1. Ni1 Pt2 Rh1 [#123]: r²SCAN E_form -0.1 eV atom⁻¹
2. Mn1 O3 W1 [#148]: GW (G₀W₀@HSE06) magnitude of the valence-band-edge exchange splitting 2.09 eV, magnitude of the conduction-band-edge exchange splitting 0.69 eV, quasiparticle residue at the top of the valence band 0.72, quasiparticle residue at the bottom of the conduction band 0.74
3. TaPt14Cu [P4/mmm]: r²SCAN ε″ (interband, 3 eV) 13, ε″ (interband, 5 eV) 6.6
4. ordered Ta₀.₂₅Nb₀.₇₅P [#8]: PET-OMAD-S (machine-learned potential) E_form -1.1 eV atom⁻¹
5. Mn2Ni [I41/amd]: r²SCAN DOS at the Fermi level 0.53 per eV per atom
6. Co1 Cu2 Ga1 [#216]: r²SCAN DOS at the Fermi level 0.34 per eV per atom
7. Ir1 Pt5 Sc4 [#12]: r²SCAN shortest Sc–Pt bond length 2.59 Å, shortest Sc–Ir bond length 2.71 Å, shortest Ir–Pt bond length 2.79 Å
8. Na1 Nd1 O2 [#141]: PBEsol, with the gap widened to HSE06's (remark: 4f levels left out) electronic part of the relative permittivity after widening the bandgap to that of HSE06 3.5, static relative permittivity εr with the bandgap opened to match HSE06 21.8
9. Rb2HfIBr5 [I4mm], +1.5% shear strain between [110] and [001]: HSE06 computed energy band gap 3.8 eV
10. Co2 Si2 Ta1 [#139], (100)-plane biaxial strain: +1.2%: PET-OMat-S (machine-learned potential) energy difference ΔE with respect to the unstrained lattice 3.281 meV per atom, half-trace of the in-plane stress tensor (compression negative) 3.509 GPa
11. Ni1 Se2 Y3 [#71]: HSE06 computed energy band gap 0.0 eV
12. Cs2SnBr4I2 [I4/mmm], (101) surface, 12.8 Å film: HSE06 surface energy per unit area 0.0 J m⁻²